r2SCAN meta-GGA predicts that Ag₂Cu₁₅Ca₂ (R3̄m) has a reflectance (450 nm) of 56 %, a reflectance (550 nm) of 60 %, a reflectance (633 nm) of 73 % and a reflectance (650 nm) of 75 %.
r2SCAN meta-GGA predicts that Ga₈AgCu₂ (C2/m) has a reflectance (450 nm) of 79 %, a reflectance (550 nm) of 79 %, a reflectance (633 nm) of 79 % and a reflectance (650 nm) of 79 %.
r2SCAN meta-GGA gives Al₁₆Pt₉Y₂ (Immm) a reflectance (450 nm) of 44 %, a reflectance (550 nm) of 50 %, a reflectance (633 nm) of 54 % and a reflectance (650 nm) of 55 %.
r2SCAN meta-GGA predicts that AlPt₄Ni₃ (I4/mmm) has a reflectance (450 nm) of 61 %, a reflectance (550 nm) of 60 %, a reflectance (633 nm) of 65 % and a reflectance (650 nm) of 66 %.